Calculated properties

Sr3Sn2O7 [Cmcm, no. 63]
functional: r2SCAN
pressure derivative of the highest mode frequency: 8.7 cm-1/GPa
mode Grüneisen parameter γ of the highest optical phonon: 1.56
γ_min for phonon modes with ω ≥ 50 cm-1: 0.4
K: 138 GPa